Simulation summary

Crystal, Symmetry, Functional, Result
SrZn2As2, "P-3m1, trigonal", r2SCAN+rVV10, unit cell volume 110.2 Å³; number of formula units Z 1; volume per atom 22.05 Å³
CdIn4As4S, "R3m, rhombohedral", r2SCAN+rVV10, unit cell volume (hexagonal axes) 827.4 Å³; number of formula units Z 3; volume per atom 27.58 Å³
CsRbLi4AsP, "Pmm2, orthorhombic", PET-MAD-S 1.6+D3(BJ) (machine-learned potential), unit cell volume (8 atoms) 194.5 Å³
Pt3Zn3Sn2, "Pm, monoclinic", GGA-PBEsol, unit cell volume (8 atoms) 135.1 Å³; volume per atom 16.89 Å³